Mn2Co2Pd2GaAl (space group P-4m2) by DFT-r2SCAN -> Mn–Pd nearest-neighbor distance 2.57 Å, Pd–Al nearest-neighbor distance 2.57 Å, Co–Ga nearest-neighbor distance 2.58 Å, Mn–Co nearest-neighbor distance 2.58 Å
La₂Pt₃Zn₄Ga (space group P4̄m2) by DFT-r2SCAN -> Pt–Zn nearest-neighbor distance 2.55 Å, Zn–Ga nearest-neighbor distance 2.55 Å, La–Pt nearest-neighbor distance 3.20 Å
Cs₈AuCl₃ (space group C2/m) by r²SCAN+rVV10 -> Cs–Cl nearest-neighbor distance 3.49 Å, Cs–Au nearest-neighbor distance 3.55 Å
K2RuBr4Cl2 (space group C2/m) by r²SCAN+rVV10 -> Ru–Cl nearest-neighbor distance 2.30 Å, Ru–Br nearest-neighbor distance 2.51 Å, K–Cl nearest-neighbor distance 3.23 Å
YNiPb (space group Pnma) by DFT-r2SCAN -> Ni–Pb nearest-neighbor distance 2.62 Å, Y–Ni nearest-neighbor distance 3.03 Å
Zr₃InN (space group R3̄c) by DFT-r2SCAN -> Zr–N nearest-neighbor distance 2.26 Å, Zr–In nearest-neighbor distance 3.05 Å
Li11Co2O8 (space group Pmm2) by r²SCAN+U -> Co–O nearest-neighbor distance 1.84 Å, Li–O nearest-neighbor distance 1.87 Å
AgPuO₃ (space group Pnma) by r²SCAN+U -> Pu–O nearest-neighbor distance 2.08 Å, Ag–O nearest-neighbor distance 2.26 Å
Sc₃RhSi₃ (space group Pnma) by DFT-r2SCAN -> Rh–Si nearest-neighbor distance 2.38 Å, nearest-neighbour Si–Si distance 2.41 Å, Sc–Si nearest-neighbor distance 2.70 Å
Cs₃Sc₃SnS₈ (space group R3̄m) by r²SCAN+rVV10 -> Sn–S nearest-neighbor distance 2.59 Å, Sc–S nearest-neighbor distance 2.60 Å, Cs–S nearest-neighbor distance 3.43 Å
K₃CeBr₇ (space group Cm) by r²SCAN+rVV10 -> Ce–Br nearest-neighbor distance 2.82 Å, K–Br nearest-neighbor distance 3.14 Å
LaFeGa₄ (space group Pmma) by DFT-r2SCAN -> Fe–Ga nearest-neighbor distance 2.33 Å, La–Ga nearest-neighbor distance 3.09 Å
Pr6Mg23C (space group Fm-3m) by DFT-r2SCAN -> Pr–C nearest-neighbor distance 2.66 Å, nearest-neighbour Mg–Mg distance 2.95 Å
MgAl₂GeN₄ (space group I4̄2m) by DFT-r2SCAN -> Ge–N nearest-neighbor distance 1.87 Å, Al–N nearest-neighbor distance 1.90 Å, Mg–N nearest-neighbor distance 2.06 Å
La₄CmN₅ (space group I4) by DFT-r2SCAN -> dNN(Cm–N) 2.29 Å, La–N nearest-neighbor distance 2.49 Å
FrU(PO₄)₂ (space group P3̄m1) by r²SCAN+U -> P–O nearest-neighbor distance 1.48 Å, U–O nearest-neighbor distance 2.14 Å, Fr–O nearest-neighbor distance 3.37 Å